Crystal  Symmetry  Case  Theory  Remark  Result
InGaZnO$_{4}$  P2/m, monoclinic  Sn-vacancy pair (Sn$_\text{In}$–V$_\text{Ga}$), compositionally ordered alloy  DFT (r2SCAN)  -  charge-state transition level (−/2−) referenced to the VBM 0.71 eV
ordered SrSe$_{0.2}$S$_{0.8}$  C2/m, monoclinic  substitutional Cl impurity at the S site (Cl$_\text{S}$), 4i site at (0.4, 0, 0.1)  r²SCAN+rVV10 with HSE06 band edges  further charges may be stable  charge-state transition level (+/0) referenced to the VBM 3.24 eV; charge-state transition level (+/0) under the CBM 0.05 eV
CdInSbTe  R3m, rhombohedral  vacancy on the Cd sublattice (V$_\text{Cd}$)  r²SCAN+rVV10 with HSE06 band edges  further charges may be stable  charge-state transition level (−/2−) referenced to the VBM 0.42 eV; charge-state transition level (−/2−) under the CBM 0.40 eV
orthorhombic ZnGeN2  Pna21  interstitial H  hybrid DFT (HSE06)  -  charge-state transition level (+/−) referenced to the VBM 3.08 eV; charge-state transition level (+/−) under the CBM 0.17 eV
3R-WS$_{2}$  -  substitutional F impurity at the S site (F$_\text{S}$), Wyckoff site 3a, x = 0, y = 0, z = 0.42  DD-RSH-CAM  -  charge-state transition level (+/0) referenced to the VBM 0.79 eV; charge-state transition level (+/0) under the CBM 0.84 eV; charge-state transition level (0/−) referenced to the VBM 1.40 eV; charge-state transition level (0/−) under the CBM 0.24 eV
tetragonal SrZrO$_{3}$  I4/mcm, tetragonal  Zr antisite on the Sr site (Zr$_\text{Sr}$)  r²SCAN with HSE06 band edges  further charges may be stable; The perfect crystal gains by a distortion that a defect or a carrier set off in another calculation, so it is probably unstable at 0 K, and these numbers are for the undistorted form  charge-state transition level (2+/+) referenced to the VBM 4.50 eV; charge-state transition level (2+/+) under the CBM 0.72 eV
AgBiSCl2  Cmcm  F on S's site  DD-RSH-CAM  further charges may be stable  charge-state transition level (+/−) referenced to the VBM 2.07 eV; charge-state transition level (+/−) under the CBM 0.45 eV
Ag$_{2}$HgI$_{4}$  P$\bar{4}$2m, tetragonal  substitutional Li impurity at the Hg site (Li$_\text{Hg}$)  DD-RSH-CAM  further charges may be stable  charge-state transition level (0/−) referenced to the VBM 0.24 eV; charge-state transition level (0/−) under the CBM 2.61 eV
Tl3SbS3  R3m  N on S's site  r²SCAN+rVV10 with HSE06 band edges  further charges may be stable  charge-state transition level (2+/+) referenced to the VBM 0.48 eV; charge-state transition level (2+/+) under the CBM 1.45 eV; charge-state transition level (+/−) referenced to the VBM 0.74 eV; charge-state transition level (+/−) under the CBM 1.19 eV
breyite (CaSiO$_{3}$)  -  vacancy on the Si sublattice (V$_\text{Si}$), 2i site at (0.27, 0.77, 0.98)  hybrid DFT (HSE06)  further charges may be stable  charge-state transition level (2+/0) referenced to the VBM 1.38 eV; charge-state transition level (2+/0) under the CBM 5.23 eV; charge-state transition level (0/−) referenced to the VBM 2.47 eV; charge-state transition level (0/−) under the CBM 4.14 eV; charge-state transition level (−/2−) referenced to the VBM 3.74 eV; charge-state transition level (−/2−) under the CBM 2.86 eV
CdI2-type HfSe$_{2}$  -  substitutional Al impurity at the Hf site (Al$_\text{Hf}$)  r²SCAN+rVV10 with HSE06 band edges  -  charge-state transition level (0/−) referenced to the VBM 0.01 eV; charge-state transition level (0/−) under the CBM 1.14 eV
In$_{4}$Se$_{3}$  Pnnm, orthorhombic  substitutional F impurity at the Se site (F$_\text{Se}$), at (x, y, z) = (0.34, 0.42, 0), Wyckoff 4g  DD-RSH-CAM  -  charge-state transition level (+/0) referenced to the VBM 0.59 eV; charge-state transition level (+/0) under the CBM 0.00 eV
HgZn$_{2}$Te$_{3}$  Cc, monoclinic  vacancy on the Zn sublattice (V$_\text{Zn}$), Wyckoff site 4a, x = 0.0, y = 0.25, z = 0.5  hybrid DFT (HSE06)  further charges may be stable  charge-state transition level (2+/−) referenced to the VBM 0.07 eV; charge-state transition level (2+/−) under the CBM 1.37 eV; charge-state transition level (−/2−) referenced to the VBM 0.11 eV; charge-state transition level (−/2−) under the CBM 1.33 eV
low quartz (SiO$_{2}$)  -  Cu interstitial defect (Cu$_\text{i}$)  PBE0  the host may rearrange around Cu_i(-1)  charge-state transition level (+/−) referenced to the VBM 6.25 eV
diamond cubic Si  -  Zn-Si pair (Zn$_\text{Si}$–Si$_\text{i}$)  hybrid DFT (HSE06)  Zn_Si–Si_i(+1) has rearranged away from the named sites; Zn_Si–Si_i(0) has rearranged away from the named sites  charge-state transition level (+/0) referenced to the VBM 0.72 eV; charge-state transition level (+/0) under the CBM 0.42 eV
double perovskite UMgSr2O6  -  Mg_U center  r²SCAN with HSE06 band edges  -  charge-state transition level (3−/4−) referenced to the VBM 2.37 eV; charge-state transition level (3−/4−) under the CBM 1.66 eV
M-type LuTaO4  C2/c  O vacancy, site 8f at 0.25 0.47 0.22  DD-RSH-CAM  -  charge-state transition level (−/2−) referenced to the VBM 6.60 eV
La$_{3}$InO$_{6}$  Cmc2$_{1}$, orthorhombic  substitutional N impurity at the O site (N$_\text{O}$), Wyckoff site 4a, x = 0, y = 0.47, z = 0.73  hybrid DFT (HSE06)  further charges may be stable  charge-state transition level (0/−) referenced to the VBM 2.13 eV; charge-state transition level (0/−) under the CBM 2.14 eV
BaB$_{2}$Se$_{4}$  Cccm, orthorhombic  H interstitial defect (H$_\text{i}$)  DD-RSH-CAM  further charges may be stable  charge-state transition level (+/−) referenced to the VBM 1.61 eV; charge-state transition level (+/−) under the CBM 1.42 eV
ZnSeO$_{3}$  Pnma, orthorhombic  substitutional F impurity at the O site (F$_\text{O}$), Wyckoff 8d, x = 0.19, y = 0.08, z = 0.37  DD-RSH-CAM  -  charge-state transition level (+/0) referenced to the VBM 3.18 eV; charge-state transition level (+/0) under the CBM 3.14 eV; charge-state transition level (0/−) referenced to the VBM 4.08 eV; charge-state transition level (0/−) under the CBM 2.24 eV
Ta2O5  Cm  Ti on Ta's site, site 2a at 0.48 0 0.45  DD-RSH-CAM  -  charge-state transition level (−/2−) referenced to the VBM 4.53 eV
wurtzite BeSe  P6$_{3}$mc, hexagonal  substitutional Br impurity at the Se site (Br$_\text{Se}$)  hybrid DFT (HSE06)  -  charge-state transition level (+/−) referenced to the VBM 3.03 eV; charge-state transition level (+/−) under the CBM 1.09 eV
BaMg(CO3)2  R-3  interstitial O  hybrid DFT (HSE06)  further charges may be stable  charge-state transition level (0/2−) referenced to the VBM 2.67 eV; charge-state transition level (0/2−) under the CBM 3.59 eV
Bi$_{3}$ScO$_{6}$  R$\bar{3}$, rhombohedral  substitutional Cl impurity at the O site (Cl$_\text{O}$), 18f site, fractional coordinates 0.05, 0.2, 0.39  hybrid DFT (HSE06)  -  charge-state transition level (+/−) referenced to the VBM 2.56 eV; charge-state transition level (+/−) under the CBM 0.91 eV
sulvanite Cu$_{3}$NbTe$_{4}$  P$\bar{4}$3m, cubic  substitutional I impurity at the Te site (I$_\text{Te}$)  hybrid DFT (HSE06)  further charges may be stable  charge-state transition level (+/0) referenced to the VBM 0.97 eV; charge-state transition level (+/0) under the CBM 0.55 eV; charge-state transition level (0/−) referenced to the VBM 1.48 eV; charge-state transition level (0/−) under the CBM 0.04 eV
wurtzite ZnO  P6$_{3}$mc, hexagonal  Sn-Sn pair (Sn$_\text{Zn}$–Sn$_\text{Zn}$)  DFT (r2SCAN)  Sn_Zn–Sn_Zn(+4) may not be converged  charge-state transition level (4+/2+) referenced to the VBM 0.56 eV
β-Si$_{3}$N$_{4}$  -  Al-O pair (Al$_\text{Si}$–O$_\text{i}$)  DFT (r2SCAN)  the host may rearrange around Al_Si–O_i(-3)  charge-state transition level (−/3−) referenced to the VBM 2.27 eV
M-type TbTaO4  -  magnesium substituting for terbium (Mg_{Tb})  hybrid DFT (HSE06)  further charges may be stable; 4f levels left out  charge-state transition level (3+/−) referenced to the VBM 0.99 eV; charge-state transition level (3+/−) under the CBM 4.72 eV
AgCuCdGeSe$_{4}$  I$\bar{4}$, tetragonal  substitutional N impurity at the Se site (N$_\text{Se}$)  r²SCAN+rVV10 with HSE06 band edges  -  charge-state transition level (0/−) referenced to the VBM 0.05 eV; charge-state transition level (0/−) under the CBM 0.76 eV
cinnabar (HgS)  -  S self-interstitial (S$_\text{i}$)  r²SCAN+rVV10 with HSE06 band edges  further charges may be stable  charge-state transition level (2+/0) referenced to the VBM 0.68 eV; charge-state transition level (2+/0) under the CBM 1.53 eV
Na$_{3}$Ag$_{3}$W$_{2}$O$_{6}$F$_{6}$  R$\bar{3}$, rhombohedral  vacancy on the O sublattice (V$_\text{O}$)  DD-RSH-CAM  -  charge-state transition level (2+/0) referenced to the VBM 3.01 eV; charge-state transition level (2+/0) under the CBM 3.11 eV; charge-state transition level (0/−) referenced to the VBM 3.98 eV; charge-state transition level (0/−) under the CBM 2.13 eV; charge-state transition level (−/2−) referenced to the VBM 5.72 eV; charge-state transition level (−/2−) under the CBM 0.40 eV
CdIn$_{4}$P$_{4}$Se  R3m, rhombohedral  substitutional Gd impurity at the Cd site (Gd$_\text{Cd}$)  hybrid DFT (HSE06)  4f levels left out  charge-state transition level (+/0) referenced to the VBM 1.25 eV; charge-state transition level (+/0) under the CBM 0.00 eV